[WC] cubic SrHfO3 (Pm-3m, #221): cell volume = 69.48 Å³, number of atoms in the cell = 5
[r2SCAN+rVV10] Mg4Te3Se (Pmn21, #31): cell volume (16 atoms) = 502.7 Å³, volume per atom = 31.42 Å³
[DFT-r2SCAN] CsKNa2Mg4Bi4 (I4mm): cell volume = 824.0 Å³, number of atoms in the cell = 24, volume per atom = 34.33 Å³
[r2SCAN+D4] Bi2S3 (P21/m, #11): cell volume = 283.4 Å³, number of formula units Z = 2